Simulation summary

When Bi2PtTe2Se3 (P-3m1) is calculated with r2SCAN+D4, the net magnetic moment is 0.00 μB/atom.
When TlAl2O2(AsO4) (I-4) is calculated with r2SCAN+rVV10, the density is 4.26 g/cm³, the energy above competing phases is 129 meV/atom and the cohesive energy is 5.21 eV/atom.
When Sr2ZrNbO6 (P4/mmm) (under 3 GPa pressure) is calculated with DFT (PBEsol), the calculated band gap is 0.00 eV.
We ran PBEsol+DMFT at 600 K with a fixed double counting, paramagnetic on Mn10Al11Si9 (P4) (double counting: fixed, kelvin: 600) and found that its paramagnet's gap by DMFT is 0.0 eV, its mass enhancement by DMFT is 1.3, its electronic heat capacity coefficient γ by DMFT, per formula unit is 51.9 mJ/(mol K²), its paramagnet's largest lasting local moment along one axis by DMFT is 0.3 μB and its largest instantaneous local moment along one axis by DMFT is 1.79 μB.